First-principles data

r²SCAN gives monoclinic Nb2O10TaV [Pm] a cell volume (14 atoms) of 188.7 Å³.
PBE predicts that hexagonal AuCo3Na2 [P6_3/mmc] has a unit cell volume (12 atoms) of 191.0 Å³.
r²SCAN+rVV10 gives Tm2GeTe4 [P2/c] a unit cell volume (Z = 8) of 1749 Å³.
r²SCAN predicts that rhombohedral BaClI3Sr [R3m] has a unit cell volume (hexagonal axes) of 765.0 Å³ and a number of formula units Z of 3.
PET-MAD-S 1.6 (machine-learned potential) predicts that monoclinic Ge3Si6Sn7 [Pm] has a unit cell volume of 430.4 Å³, a number of atoms in the cell of 16 and a volume per atom of 26.90 Å³.
r²SCAN gives Hf2Pb2B [P-3m1] a cell volume (5 atoms) of 114.8 Å³ and a volume per atom of 22.97 Å³.
PBEsol gives Ca4Au4AsP3 [Imm2] a unit cell volume (24 atoms) of 495.3 Å³.
r²SCAN gives trigonal As2Sr3 [P-3m1] (remark: doubtful: it relaxed to a cell whose proportions differ from the given one's by over 8%) a unit cell volume (5 atoms) of 167.0 Å³.
PBE+D3(BJ) gives Mg3ZnO4 [R-3m] a unit cell volume (hexagonal axes, 24 atoms) of 226.7 Å³ and a volume per atom of 9.446 Å³.
optPBE-vdW gives Ga2Al3Se8 [C2/m] a unit cell volume (Z = 2) of 595.6 Å³.
PBE+U gives Sr2LuCr3O8 [P4/mmm] a cell volume of 175.8 Å³ and a number of atoms in the cell of 14.
r²SCAN+D3(BJ) predicts that PtGe3S4Se2Te2 [P1] has a unit cell volume of 268.5 Å³, a number of atoms in the cell of 12 and a volume per atom of 22.37 Å³.
MACE-MPA-0 (machine-learned potential) gives NbCo5 [Cmmm] a cell volume V (12 atoms) of 142.7 Å³ and a volume per atom of 11.89 Å³.
PET-OMat-S (machine-learned potential) gives NbNi2Al [P63/mmc] a volume of the unit cell of 109.5 Å³, a number of formula units Z of 2 and a volume per atom of 13.68 Å³.
rev-vdW-DF2 predicts that rhombohedral Au5Sn [R32] has a volume of the unit cell (hexagonal axes) of 332.3 Å³ and a number of formula units Z of 3.
EAM (force field) predicts that orthorhombic CoNi5Pd3Pt [Pmm2] has a cell volume V (10 atoms) of 125.8 Å³ and a volume per atom of 12.58 Å³.
PBEsol gives tetragonal LaO3Ti [I4/mcm] a cell volume (Z = 4) of 238.6 Å³.
HSE06+D3 predicts that tetragonal AgH4NTe4W [I-4] has a unit cell volume of 477.3 Å³ and a number of formula units Z of 2.
PET-OMat-S (machine-learned potential) predicts that orthorhombic Li5Y3 [Amm2] has a volume of the conventional unit cell (Z = 2) of 398.2 Å³ and a volume per atom of 24.89 Å³.
vdW-DF-cx gives cubic K2TeBr6 [Fm-3m] a volume of the unit cell (36 atoms) of 1211 Å³.
r²SCAN predicts that TiB3 [C2/m] has a unit cell volume of 135.9 Å³, a number of atoms in the cell of 16 and a volume per atom of 8.493 Å³.
r²SCAN gives orthorhombic AsCrS [Pca2_1] a unit cell volume of 210.4 Å³, a number of formula units Z of 4 and a volume per atom of 17.53 Å³.
PBE predicts that monoclinic C5W6 [C2/m] has a cell volume of 241.1 Å³ and a number of formula units Z of 2.
PBEsol gives BaRh3Ge2 [P6/mmm] a volume of the conventional unit cell (6 atoms) of 107.0 Å³.